Computed values

crystal	space group	method	result	experiment
K2TlInCl6	R3	r2SCAN+rVV10 shifted to the HSE06 gap	n∞ 1.75; clamped-ion dielectric permittivity ε(∞) 3.05; RI at 589 nm 1.79; static electronic birefringence 0.016; birefringence (λ = 589 nm) 0.018; Abbe number (νd) 24	-
Ag₂UO₂F₄	C2/m	r2SCAN shifted to the HSE06 gap	n∞ 1.86; clamped-ion dielectric permittivity ε(∞) 3.46; RI at 589 nm 1.91; static electronic birefringence 0.240; birefringence (λ = 589 nm) 0.246; Abbe number (νd) 25	-
Ra2FeSbO6	Fm-3m	r2SCAN+U shifted to the HSE06 gap	n∞ 2.15; clamped-ion dielectric permittivity ε(∞) 4.61; RI at 589 nm 2.24; Abbe number (νd) 15; threshold energy for direct absorption of 1 per micrometer 3.45 eV; computed E_onset − Eg 0.25 eV	-
alpha-P₄S₃I₂	-	r2SCAN+rVV10 shifted to the HSE06 gap	n∞ 2.39; clamped-ion dielectric permittivity ε(∞) 5.73; RI at 589 nm 2.56; static electronic birefringence 0.162; birefringence (λ = 589 nm) 0.227; Abbe number (νd) 9.5	-
C₁₄H₁₁ClF₃N	P1̄	r2SCAN+rVV10 shifted to the HSE06 gap	n∞ 1.86; clamped-ion dielectric permittivity ε(∞) 3.45; RI at 589 nm 1.98; static electronic birefringence 0.638; birefringence (λ = 589 nm) 0.847; threshold energy for direct absorption of 1 per micrometer 3.04 eV	-
RbK₂Sn₂Cl₇	Imm2	r2SCAN+rVV10 shifted to the HSE06 gap	n∞ 1.85; clamped-ion dielectric permittivity ε(∞) 3.44; RI at 589 nm 1.96; static electronic birefringence 0.171; birefringence (λ = 589 nm) 0.269; Abbe number (νd) 8.9	-
Cs₄KPu₃O₁₂	Immm	r2SCAN shifted to the HSE06 gap	n∞ 2.13; clamped-ion dielectric permittivity ε(∞) 4.53; RI at 589 nm 2.39; static electronic birefringence 0.137; birefringence (λ = 589 nm) 0.464; threshold energy for direct absorption of 1 per micrometer 2.28 eV	-
Ti₄O₃F₉	C2	r2SCAN+U shifted to the HSE06 gap	n∞ 2.16; clamped-ion dielectric permittivity ε(∞) 4.67; static electronic birefringence 0.610; birefringence (λ = 589 nm) 0.643; threshold energy for direct absorption of 1 per micrometer 1.29 eV	-
Ni₃(P₂O₇)₂	P1	r2SCAN+U shifted to the HSE06 gap	n∞ 2.76; clamped-ion dielectric permittivity ε(∞) 7.60; RI at 589 nm 1.64; static electronic birefringence 0.907; birefringence (λ = 589 nm) 1.122; threshold energy for direct absorption of 1 per micrometer 0.84 eV	-
CaIn₂ZrO₆	R3	r2SCAN shifted to the HSE06 gap	n∞ 1.97; clamped-ion dielectric permittivity ε(∞) 3.89; RI at 589 nm 2.01; static electronic birefringence 0.046; birefringence (λ = 589 nm) 0.050; Abbe number (νd) 33	-
Ba₃Mn₂NbO₉	C2/m	r2SCAN+U shifted to the HSE06 gap	n∞ 2.60; clamped-ion dielectric permittivity ε(∞) 6.78; RI at 589 nm 2.84; static electronic birefringence 0.534; birefringence (λ = 589 nm) 1.051; threshold energy for direct absorption of 1 per micrometer 1.83 eV	-
CsNiRuCl₆	P312	r2SCAN+U+rVV10 shifted to the HSE06 gap	n∞ 1.83; clamped-ion dielectric permittivity ε(∞) 3.34; RI at 589 nm 1.91; static electronic birefringence 0.075; birefringence (λ = 589 nm) 0.143; threshold energy for direct absorption of 1 per micrometer 2.23 eV	-
Ag₄ZnF₆	P4/mnc	r2SCAN shifted to the HSE06 gap	n∞ 1.77; clamped-ion dielectric permittivity ε(∞) 3.13; RI at 589 nm 1.81; static electronic birefringence 0.024; birefringence (λ = 589 nm) 0.025; threshold energy for direct absorption of 1 per micrometer 3.48 eV	-
Y4MgMn3O12	P-1	r2SCAN+U shifted to the HSE06 gap	n∞ 2.31; clamped-ion dielectric permittivity ε(∞) 5.35; RI at 589 nm 2.68; static electronic birefringence 0.141; birefringence (λ = 589 nm) 0.440; threshold energy for direct absorption of 1 per micrometer 1.93 eV	-
Cs₂SnTe₃O₁₂	R3̄m	r2SCAN shifted to the HSE06 gap	n∞ 1.86; clamped-ion dielectric permittivity ε(∞) 3.46; RI at 589 nm 1.90; static electronic birefringence 0.021; birefringence (λ = 589 nm) 0.021; Abbe number (νd) 27	-
RbK₂AgF₆	P2₁/c	r2SCAN shifted to the HSE06 gap	n∞ 1.56; clamped-ion dielectric permittivity ε(∞) 2.42; RI at 589 nm 1.60; static electronic birefringence 0.011; birefringence (λ = 589 nm) 0.013; Abbe number (νd) 18	-
PbZrO₄	I4₁/a	r2SCAN shifted to the HSE06 gap	n∞ 2.33; clamped-ion dielectric permittivity ε(∞) 5.43; RI at 589 nm 2.45; static electronic birefringence 0.173; birefringence (λ = 589 nm) 0.195; Abbe number (νd) 14	-
KGd2NbO6	C2/m	r2SCAN shifted to the HSE06 gap	n∞ 1.97; clamped-ion dielectric permittivity ε(∞) 3.90; RI at 589 nm 2.01; static electronic birefringence 0.017; birefringence (λ = 589 nm) 0.020; Abbe number (νd) 39	-
NaBi₂RhO₆	R3	r2SCAN shifted to the HSE06 gap	n∞ 3.29; clamped-ion dielectric permittivity ε(∞) 10.9; RI at 589 nm 1.79; static electronic birefringence 0.687; birefringence (λ = 589 nm) 0.016; threshold energy for direct absorption of 1 per micrometer 1.17 eV	-
Tb₇RhI₁₂	R3̄	r2SCAN+rVV10 shifted to the HSE06 gap	n∞ 3.02; clamped-ion dielectric permittivity ε(∞) 9.14; RI at 589 nm 2.38; static electronic birefringence 0.418; birefringence (λ = 589 nm) 0.314; threshold energy for direct absorption of 1 per micrometer 0.50 eV	-
C5H9ClN6O2	P21	r2SCAN+rVV10 shifted to the HSE06 gap	n∞ 1.80; clamped-ion dielectric permittivity ε(∞) 3.23; RI at 589 nm 1.87; static electronic birefringence 0.445; birefringence (λ = 589 nm) 0.527; Abbe number (νd) 14	-
C₆H₁₄O₂S₂	P1̄	r2SCAN+rVV10 shifted to the HSE06 gap	n∞ 1.66; clamped-ion dielectric permittivity ε(∞) 2.77; RI at 589 nm 1.68; static electronic birefringence 0.109; birefringence (λ = 589 nm) 0.117; Abbe number (νd) 50	-
LaNbO4	Cmc21	r2SCAN shifted to the HSE06 gap	n∞ 2.17; clamped-ion dielectric permittivity ε(∞) 4.69; RI at 589 nm 2.23; static electronic birefringence 0.035; birefringence (λ = 589 nm) 0.045; Abbe number (νd) 28	LaNbO4 (C2/c): refractive index 2.105 (at 589 nm, middle principal value)
MgGa₄O₇	C2/c	r2SCAN shifted to the HSE06 gap	n∞ 1.74; clamped-ion dielectric permittivity ε(∞) 3.02; RI at 589 nm 1.76; static electronic birefringence 0.040; birefringence (λ = 589 nm) 0.042; Abbe number (νd) 42	-
PbIBr₂	C2/m	r2SCAN+rVV10 shifted to the HSE06 gap	n∞ 2.20; clamped-ion dielectric permittivity ε(∞) 4.83; RI at 589 nm 2.36; static electronic birefringence 0.506; birefringence (λ = 589 nm) 0.711; threshold energy for direct absorption of 1 per micrometer 2.92 eV	-
BaTaH₇	P2₁	r2SCAN shifted to the HSE06 gap	n∞ 2.25; clamped-ion dielectric permittivity ε(∞) 5.04; RI at 589 nm 2.43; static electronic birefringence 0.340; birefringence (λ = 589 nm) 0.572; threshold energy for direct absorption of 1 per micrometer 2.57 eV	-
CaZnAsCl	R3̄m	r2SCAN+rVV10 shifted to the HSE06 gap	n∞ 2.55; clamped-ion dielectric permittivity ε(∞) 6.52; RI at 589 nm 2.81; static electronic birefringence 0.141; birefringence (λ = 589 nm) 0.264; threshold energy for direct absorption of 1 per micrometer 2.52 eV	-
CuVO₃	Cm	r2SCAN shifted to the HSE06 gap	n∞ 2.55; clamped-ion dielectric permittivity ε(∞) 6.48; RI at 589 nm 3.60; static electronic birefringence 0.512; birefringence (λ = 589 nm) 1.193; threshold energy for direct absorption of 1 per micrometer 2.15 eV	-
AgPt₂Se₄	P2/m	r2SCAN shifted to the HSE06 gap	n∞ 3.90; clamped-ion dielectric permittivity ε(∞) 15.2; RI at 589 nm 4.61; static electronic birefringence 0.245; birefringence (λ = 589 nm) 0.657; threshold energy for direct absorption of 1 per micrometer 1.14 eV	-
Cs₈HfMo₆O₂₄	C2/m	r2SCAN shifted to the HSE06 gap	n∞ 1.82; clamped-ion dielectric permittivity ε(∞) 3.30; RI at 589 nm 1.85; static electronic birefringence 0.026; birefringence (λ = 589 nm) 0.028; Abbe number (νd) 35	-
Rb2ReBr5F	I4mm	r2SCAN+rVV10 shifted to the HSE06 gap	n∞ 1.88; clamped-ion dielectric permittivity ε(∞) 3.53; RI at 589 nm 1.94; static electronic birefringence 0.110; birefringence (λ = 589 nm) 0.137; Abbe number (νd) 15	-
CuRhS₂	R3m	r2SCAN shifted to the HSE06 gap	n∞ 3.91; clamped-ion dielectric permittivity ε(∞) 15.3; RI at 589 nm 5.14; static electronic birefringence 0.187; birefringence (λ = 589 nm) 0.440; threshold energy for direct absorption of 1 per micrometer 1.64 eV	-